Calculated properties

## AuPdSn2 in P-3m1
PET-OMat-S (machine-learned potential) results
unit cell volume (Z = 1): 88.62 Å³

## PbSnZnSe3 in I4mm
r2SCAN+rVV10 results
unit cell volume (Z = 2): 307.2 Å³
volume per atom: 25.60 Å³

## AgMgCl4 in P21/c
r2SCAN+rVV10 results
unit cell volume (12 atoms): 273.1 Å³
volume per atom: 22.76 Å³

## ordered Ga0.5Al0.5N in P3m1
PBE results
unit cell volume (12 atoms): 134.4 Å³